[r2SCAN, quasi-harmonic to first order] zinc-blende AlP (F4̄3m, #216): r²SCAN orientation-averaged coefficient of linear thermal expansion at 300 K = 3.5 ×10⁻⁶ K⁻¹, mean α_L (r²SCAN, 300–1000 K) = 4.5 ×10⁻⁶ K⁻¹, Grüneisen γ (300 K, r²SCAN) = 0.56, r2SCAN thermal pressure coefficient at 300 K = 0.93 MPa/K [measured: linear thermal expansion coefficient = 4.5 10⁻⁶/K (zinc blende)]